Simulation summary

compound & symmetry & theory & remark & bulk over shear modulus & longitudinal sound speed [km/s] & transverse sound speed [km/s] & mean sound speed [km/s] & Debye temperature [K] & minimum lattice thermal conductivity [W/(m K)] \\
\hline
MnRu3 & P63/mmc & r2SCAN meta-GGA & metallic, and in good metals electrons carry most of the heat & 1.77 & 6.11 & 3.47 & 3.85 & 482 & 1.3 \\
Pd8Zn & I4/mmm & r2SCAN meta-GGA & metallic, and in good metals electrons carry most of the heat & 3.66 & 4.63 & 2.07 & 2.34 & 284 & 0.81 \\